Calculated properties

* Ba2MoF7 in P1, No. 1: r2SCAN+U enthalpy of formation -3.61 eV/atom
* Rb2Mg(SeO3)2 in R-3m, No. 166: r²SCAN enthalpy of formation -1.70 eV/atom
* InSb2O4Br in P4/mmm, No. 123: r²SCAN enthalpy of formation -1.43 eV/atom
* LaMg2P2 in P-3m1, No. 164: r²SCAN enthalpy of formation -1.16 eV/atom
* CuHg2BS4 in I-4, No. 82: r²SCAN enthalpy of formation -0.31 eV/atom
* WAl4Si2 in Cmcm, No. 63: GGA-PBEsol enthalpy of formation 0.00 eV/atom
* CrMnCuAu in I-4m2, No. 119: r²SCAN enthalpy of formation -0.13 eV/atom
* Fe6IrSi in R-3m, No. 166: PET-OMat-S (machine-learned potential) enthalpy of formation -0.15 eV/atom